Compound	Symmetry	Theory	Result
ordered Zr0.5Ti0.5S2	C2/m	r2SCAN+rVV10	highest phonon frequency 376 cm-1; highest longitudinal phonon frequency at gamma 371 cm-1; mean phonon frequency 223 cm-1; Debye temperature of the mean phonon frequency 428 K; widest phonon gap 0 cm-1; zero point energy 41.5 meV/atom
AgCd2AlTe4	I-42m	r2SCAN+rVV10	highest phonon frequency 317 cm-1; highest longitudinal phonon frequency at gamma 316 cm-1; mean phonon frequency 123 cm-1; Debye temperature of the mean phonon frequency 235 K; widest phonon gap 128 cm-1; zero point energy 22.8 meV/atom
SrAgScSe3	P2_1/m	r2SCAN	highest phonon frequency 272 cm-1; highest longitudinal phonon frequency at gamma 270 cm-1; mean phonon frequency 130 cm-1; Debye temperature of the mean phonon frequency 249 K; widest phonon gap 0 cm-1; zero point energy 24.1 meV/atom
Cs2NaErCl6	Fm-3m	r2SCAN+rVV10	highest phonon frequency 307 cm-1; mean phonon frequency 125 cm-1; Debye temperature of the mean phonon frequency 239 K; widest phonon gap 50 cm-1; zero point energy 23.2 meV/atom; isochoric specific heat at 298 K 0.358 J/(g K)